Simulation summary

| crystal | method | remark | result |
|---|---|---|---|
| monoclinic InGa$_{3}$N$_{4}$ (010) [wurtzite (11-20)] on a tetragonal Ba$_{2}$HfS$_{4}$ (001) substrate | r2SCAN+rVV10 with HSE06 band edges | - | VBM of the film relative to the substrate -0.06 eV; CBM of the film relative to the substrate 0.50 eV |
| cubic ZnS (110) on a tetragonal SnO$_{2}$ (110) substrate, coincidence cell 2 | r2SCAN+rVV10 with HSE06 band edges | - | VBM of the film relative to the substrate 1.36 eV; CBM of the film relative to the substrate 1.91 eV |
| F-43m GaAs(100) on P4/nmm Ba2OTe(001) | r2SCAN+rVV10 with HSE06 band edges | - | VBM of the film relative to the substrate 0.89 eV; CBM of the film relative to the substrate -0.22 eV |
| tetragonal BaSrTi$_{2}$O$_{6}$ (110) [perovskite (100)] on a tetragonal Cu$_{2}$ZnGeSe$_{4}$ (001) substrate | r2SCAN+rVV10 with HSE06 band edges | - | VBM of the film relative to the substrate -1.96 eV; CBM of the film relative to the substrate 0.545 eV |
| orthorhombic BaZnF$_{4}$ (010) on a spinel Mg$_{2}$GeO$_{4}$ (110) substrate | r2SCAN+rVV10 with HSE06 band edges | - | VBM of the film relative to the substrate -1.09 eV; CBM of the film relative to the substrate 0.825 eV |
| cubic SiC$_{2}$N$_{4}$ (110) on an orthorhombic Sb$_{2}$S$_{3}$ (100) substrate | r2SCAN+rVV10 with HSE06 band edges | - | VBM of the film relative to the substrate -1.91 eV; CBM of the film relative to the substrate 1.87 eV |
| Fm-3m SrO(100) on I4/mmm Ba4Sb2O(001) | r2SCAN+rVV10 with HSE06 band edges | - | VBM of the film relative to the substrate -2.64 eV; CBM of the film relative to the substrate 1.17 eV |
| orthorhombic BaMgF$_{4}$ (010) on a tetragonal BaHfN$_{2}$ (001) substrate | r2SCAN+rVV10 with HSE06 band edges | - | VBM of the film relative to the substrate -6.29 eV; CBM of the film relative to the substrate 1.03 eV |
| Fm-3m CaS(100) on P-4m2 AlInAs2(001) [zincblende (100)], fit 2 | r2SCAN+rVV10 with HSE06 band edges | - | VBM of the film relative to the substrate -1.88 eV; CBM of the film relative to the substrate 0.119 eV |
| cubic NaCl (100) on a chalcopyrite MgGeP$_{2}$ (001) substrate, coincidence cell 2 | r2SCAN+rVV10 with HSE06 band edges | - | VBM of the film relative to the substrate -3.69 eV; CBM of the film relative to the substrate 0.909 eV |
| Fm-3m KCl(110) on I-42d AgAlTe2(110), fit 2 | r2SCAN+rVV10 with HSE06 band edges | - | VBM of the film relative to the substrate -3.61 eV; CBM of the film relative to the substrate 1.02 eV |
| cubic GeTe (110) on a tetragonal ZnSnAs$_{2}$ (110) substrate | r2SCAN+rVV10 with HSE06 band edges | - | VBM of the film relative to the substrate 0.60 eV; CBM of the film relative to the substrate 0.24 eV |
| cubic KCl (100) on a cubic TiCoSb (110) substrate | r2SCAN+rVV10 with HSE06 band edges | - | VBM of the film relative to the substrate -4.77 eV; CBM of the film relative to the substrate 0.43 eV |
| hexagonal MoSe$_{2}$ (0001) on a fluorite-type HgF$_{2}$ (111) substrate | r2SCAN+rVV10 with HSE06 band edges | - | VBM of the film relative to the substrate 2.01 eV; CBM of the film relative to the substrate 0.93 eV |
| rhombohedral MgB$_{9}$N (0001) on a cubic Ge (100) substrate | r2SCAN+rVV10 with HSE06 band edges | - | VBM of the film relative to the substrate -1.14 eV; CBM of the film relative to the substrate 0.54 eV |
| monoclinic PbTi$_{3}$O$_{7}$ (001) on a cubic CaF$_{2}$ (111) substrate | r2SCAN+rVV10 with HSE06 band edges | - | VBM of the film relative to the substrate 3.42 eV; CBM of the film relative to the substrate -2.79 eV |
| tetragonal Zr$_{3}$GeO$_{8}$ (001) on a cubic BN (100) substrate | r2SCAN+rVV10 with HSE06 band edges | - | VBM of the film relative to the substrate -2.14 eV; CBM of the film relative to the substrate -2.22 eV |
| tetragonal BaSrTi$_{2}$O$_{6}$ (100) [perovskite (110)] on a cubic InSb (110) substrate | r2SCAN+rVV10 with HSE06 band edges | - | VBM of the film relative to the substrate -3.30 eV; CBM of the film relative to the substrate -0.08 eV |
| R-3m MgCN2(01-12) on Fm-3m PbSe(100) | r2SCAN+rVV10 with HSE06 band edges | - | VBM of the film relative to the substrate -1.85 eV |
| trigonal PtS$_{2}$ (0001) on a cubic CdTe (111)B substrate | r2SCAN+rVV10 with HSE06 band edges | - | VBM of the film relative to the substrate -0.852 eV; CBM of the film relative to the substrate -0.944 eV |
| rock-salt LiF (100) on a tetragonal ZrO$_{2}$ (001) substrate | r2SCAN+rVV10 with HSE06 band edges | - | VBM of the film relative to the substrate -1.70 eV; CBM of the film relative to the substrate 4.45 eV |
| pyrochlore La$_{2}$Zr$_{2}$O$_{7}$ (110) on an orthorhombic K$_{2}$S$_{3}$ (010) substrate | r2SCAN+rVV10 with HSE06 band edges | - | VBM of the film relative to the substrate -2.16 eV; CBM of the film relative to the substrate 1.02 eV |
| tetragonal AlInP$_{2}$ (112) [zincblende (110)] on a tetragonal AlGaAs$_{2}$ (112) [zincblende (110)] substrate, coincidence cell 2 | r2SCAN+rVV10 | not checked against measurements | VBM of the film relative to the substrate -0.36 eV; CBM of the film relative to the substrate 0.07 eV |
| tetragonal CdZnTe$_{2}$ (100) [zincblende (110)] on a TiSi2-type RuAl$_{2}$ (111) substrate | r2SCAN+rVV10 with HSE06 band edges | - | VBM of the film relative to the substrate -1.07 eV; CBM of the film relative to the substrate -0.133 eV |
| cubic MgAl$_{2}$O$_{4}$ (110) on a cubic InSb (110) substrate | r2SCAN+rVV10 with HSE06 band edges | - | VBM of the film relative to the substrate -3.45 eV; CBM of the film relative to the substrate 3.73 eV |
| F-43m AlP(110) on I-42d ZnSiAs2(110) | DFT-HSE06 | not checked against measurements | VBM of the film relative to the substrate -1.00 eV; CBM of the film relative to the substrate -0.43 eV |
| trigonal Ge$_{2}$Sb$_{2}$Te$_{5}$ (0001) on a SiC (110) [F$\bar{4}$3m] substrate | r2SCAN+rVV10 with HSE06 band edges | - | VBM of the film relative to the substrate 1.31 eV; CBM of the film relative to the substrate -0.585 eV |
| orthorhombic Ba$_{2}$ZnAs$_{2}$ (110) on a rhombohedral RbLaO$_{2}$ (0001) substrate | r2SCAN+rVV10 with HSE06 band edges | - | VBM of the film relative to the substrate 2.61 eV; CBM of the film relative to the substrate -1.02 eV |
| Pn-3m Cu2O(110) on P-4m2 InGaSb2(001) [zincblende (100)] | r2SCAN+rVV10 with HSE06 band edges | - | VBM of the film relative to the substrate -1.14 eV; CBM of the film relative to the substrate 0.70 eV |
| orthorhombic AlGaN$_{2}$ (100) [wurtzite (11-20)] on a cubic Cu$_{3}$NbS$_{4}$ (110) substrate | r2SCAN+rVV10 with HSE06 band edges | - | VBM of the film relative to the substrate -0.73 eV; CBM of the film relative to the substrate 1.08 eV |
| rhombohedral RbNdSe$_{2}$ (0001) on a rhombohedral Ga$_{2}$O$_{3}$ (0001) substrate | r2SCAN+rVV10 with HSE06 band edges | 4f levels left out | VBM of the film relative to the substrate 2.82 eV; CBM of the film relative to the substrate 0.697 eV |
| rock-salt MgO (100) on a tetragonal Sr$_{4}$As$_{2}$O (001) substrate | r2SCAN+rVV10 with HSE06 band edges | - | VBM of the film relative to the substrate -3.03 eV; CBM of the film relative to the substrate 1.91 eV |